Computed values

According to the study of adsorption in HSE06 (starting from r2SCAN's structures), the (010) surface of Cu2CdSiTeS3 in Cm (remark: at this coverage) has a DFT-HSE06 adsorption energy of atomic hydrogen of 0.83 eV.
According to the study of adsorption in HSE06 (starting from r2SCAN's structures), the (010) surface of Y₃Ni in Pnma has a DFT-HSE06 adsorption energy of atomic hydrogen of -1.20 eV, an adsorption energy E_ads of CO calculated with the HSE06 hybrid functional of -2.881 eV and a difference in adsorption energy (H minus CO) at the HSE06 level of 1.68 eV.